Calculated properties

LiBaBi (P63/mmc), at 600 K
functional: r2SCAN+rVV10
phonon frequency at 50% of cumulative κ_lat (grain size 100 nm): 45 cm^-1
phonon frequency at 90% of cumulative κ_lat (grain size 100 nm): 71 cm^-1

P1 Rh1 Te1 (P2_13), 300 K
functional: r²SCAN
phonon frequency at 50% of cumulative κ_lat (grain size 100 nm): 90 cm^-1
phonon frequency at 90% of cumulative κ_lat (grain size 100 nm): 146 cm^-1

Ag2 B2 Mn1 O6 (R-3), 300 K
functional: r2SCAN+U
phonon frequency at 50% of cumulative κ_lat (grain size 100 nm): 86 cm^-1
phonon frequency at 90% of cumulative κ_lat (grain size 100 nm): 366 cm^-1

Na2PtS2 (Cmc21), at 300 K
functional: r²SCAN
phonon frequency at 50% of cumulative κ_lat (grain size 100 nm): 67 cm^-1
phonon frequency at 90% of cumulative κ_lat (grain size 100 nm): 134 cm^-1